First-principles data

Task: estimate the r²SCAN result for Ca3Pt7Ga2 (space group R-3m, no. 166).
Answer: cell volume (hexagonal axes, 36 atoms) 658.8 Å³

Q: What does MACE-MPA-0 (machine-learned potential) give for ordered Cd0.5Zn0.5Al2O4 (space group F-43m, no. 216)?
A: The cell volume (56 atoms) is 575.2 Å³.

Task: estimate the r²SCAN result for D019 Ti3Ga.
Answer: cell volume 129.3 Å³ and number of atoms in the cell 8

Task: estimate the GGA-PBE result for C14 WFe2 (remark: doubtful).
Answer: cell volume 146.9 Å³ and number of formula units Z 4

Task: estimate the PET-OMat-S (machine-learned potential) result for L11 PtPd.
Answer: cell volume (hexagonal axes, Z = 3) 92.25 Å³

Q: What does r²SCAN give for HgV2O6 (space group Pbcn)?
A: The cell volume (36 atoms) is 410.0 Å³.

Q: What does PET-OMAD-S (machine-learned potential) give for Ge4SnSiN8 (space group Pm, no. 6)?
A: The cell volume is 177.4 Å³ and the number of formula units Z is 1.

Q: What does r²SCAN give for Rb2Cu9S6 (space group P-3m1, no. 164)?
A: The cell volume (Z = 1) is 423.6 Å³ and the volume per atom is 24.92 Å³.